Simulation summary

| crystal | space group | method | result |
|---|---|---|---|
| BaRh2In | P63/mmc, no. 194 | r²SCAN | cohesive energy Ec 4.22 eV atom⁻¹; DOS at EF 0.85 per eV per atom; γ_band 8.00 mJ/(mol K²); crystallographic density Dx 7.33 g/cc |
| L11 CuNi | - | PBEsol+DMFT | electronic specific heat coefficient 9.210 mJ/(mol K²) |
| La3Ni4 | Immm | r²SCAN | energy above the convex hull 10 meV per atom; cohesive energy Ec 4.60 eV atom⁻¹; DOS at EF 0.82 per eV per atom; γ_band 13.51 mJ/(mol K²); crystallographic density Dx 7.28 g/cc |
| Sr6YRh(BO3)6 | R-3, no. 148 | r²SCAN | CV,m at 50 K 96 J/(mol K); CV,m at 100 K 253 J/(mol K); CV,m at 200 K 435 J/(mol K); CV,m at 298 K 541 J/(mol K); CV,m at 600 K 691 J/(mol K); CV,m at 1000 K 752 J/(mol K) |
| MnV4O12 | C2, no. 5 | r²SCAN+U | CV,m at 50 K 53 J/(mol K); CV,m at 100 K 128 J/(mol K); CV,m at 200 K 238 J/(mol K); CV,m at 298 K 301 J/(mol K); CV,m at 600 K 379 J/(mol K); CV,m at 1000 K 406 J/(mol K) |
| AuInSn | P-1, no. 2 | r²SCAN | energy above the convex hull 85 meV per atom; cohesive energy Ec 3.15 eV atom⁻¹; DOS at EF 0.29 per eV per atom; γ_band 2.01 mJ/(mol K²); crystallographic density Dx 10 g/cc; formation energy with SOC -0.126 eV atom⁻¹ |
| In2W2O5 | P21/c | PET-MAD, harmonic, at constant volume, on a structure that the potential relaxed and DFT didn't | MLIP harmonic CV(298 K) 179.1 J/(mol K) |
| Fe2Rh3Cu | P-3m1, no. 164 | r²SCAN | energy above the convex hull 17 meV per atom; cohesive energy Ec 5.09 eV atom⁻¹; DOS at EF 0.63 per eV per atom; γ_band 9.00 mJ/(mol K²); crystallographic density Dx 10.18 g/cc |
| BaPd4P2 | Cmmm, no. 65 | r²SCAN | energy above the convex hull 31 meV per atom; cohesive energy Ec 4.35 eV atom⁻¹; DOS at EF 0.62 per eV per atom; γ_band 10.22 mJ/(mol K²); crystallographic density Dx 7.72 g/cc |
| SmCo2In | Pmma | r²SCAN | DOS at EF 0.63 per eV per atom; γ_band 5.92 mJ/(mol K²); crystallographic density Dx 8.49 g/cc; net magnetic moment excluding 4f moments 0.00 μB per formula unit |
| MoGeO2 | R-3m | PBEsol+DMFT | electronic specific heat coefficient 3.296 mJ/(mol K²) |
| CoNi7 | Cmmm, no. 65 | PBEsol+DMFT | electronic specific heat coefficient 200.96 mJ/(mol K²) |